{"compound": "Cu2ZnSnSe3S", "space_group": "P1", "system": "Se vacancy, site 1a at 0.91 0.85 0.25, in the growth that favours it most", "method": "r2SCAN with HSE06 band edges", "remark": "further charges may be stable", "E_form at the VBM (q = 0) [eV]": 1.26}
{"compound": "CuAg2Au", "space_group": "P4mm", "method": "r²SCAN", "intensity reflection coefficient at 450 nm [%]": 54, "intensity reflection coefficient at 550 nm [%]": 73, "intensity reflection coefficient at 633 nm [%]": 90, "intensity reflection coefficient at 650 nm [%]": 92}
{"compound": "Bi2Ti2O7 (bismuth pyrotitanate)", "space_group": "C2/m", "system": "Al_Ti defect, at the chemical potential limit most favorable to the defect", "method": "r2SCAN with HSE06 band edges", "remark": "further charges may be stable", "E_form at the VBM (q = -1) [eV]": 1.84}
{"compound": "Fe(CO3)(O2)", "space_group": "P1", "method": "HSE", "computed minimum direct band gap [eV]": 2.99}
{"compound": "Ga7NP6", "space_group": "I-4m2", "method": "GGA-PBEsol", "cell volume per atom [A^3/atom]": 18.6}
{"compound": "InPO4 (indium(III) phosphate)", "space_group": "Pnma", "method": "r²SCAN", "electron Fröhlich parameter αe": 2.35, "polaronic binding energy of a conduction electron [meV]": 136, "electron polaron effective mass [m_0]": 0.66, "averaged LO-phonon energy ELO [meV]": 56}
{"compound": "AsS (arsenic monosulfide)", "space_group": "C2/m", "measured": "AsS (α, monoclinic, P21/c): density = 3.506 g/cm³", "method": "r2SCAN+rVV10", "E_above_hull [meV per atom]": 65, "cohesion energy [eV atom⁻¹]": 3.17, "theoretical density [g/cm^3]": 3.65}
{"compound": "PbGaO(BO3)", "space_group": "Pnma", "system": "(100) slab, outermost layer O (out of 3 O), subsurface B, 2 O (out of 3 O) and O", "method": "r²SCAN", "displacement of surface oxygen atoms away from the middle of the slab [Å]": -0.79}
{"compound": "BaIn", "space_group": "I4/mmm", "method": "r²SCAN", "Ba 5d contribution to N(EF) in states per eV per Ba atom": 0.53, "In 5s contribution to N(EF) in states per eV per In atom": 0.030, "In 5p contribution to N(EF) in states per eV per In atom": 0.91}
{"compound": "RbFeH4", "space_group": "C2/m", "method": "r²SCAN", "valence-band separation Ev1 − Ev2 within the VBM spin channel [eV]": 0.19}
{"compound": "Mg3WN4", "space_group": "Pmn21", "system": "Pr on Mg's site, site 2a at 0 0.16 0", "method": "r2SCAN with HSE06 band edges", "number of unpaired electrons outside 4f shells in charge state +1": 0.00, "number of unpaired electrons outside 4f shells in charge state 0": 1, "number of unpaired electrons outside 4f shells in charge state -1": 0.00}
{"compound": "NaScAg2Cl6", "space_group": "R3", "system": "at 6 GPa", "method": "MACE-MPA-0 (machine-learned potential)", "isotropic shear modulus μ (Hill approximation) [GPa]": 9.68, "E_Hill [GPa]": 27.46, "C11 [GPa]": 73.15, "C12 [GPa]": 53.65, "C13 [GPa]": 50.17, "C33 [GPa]": 59.14}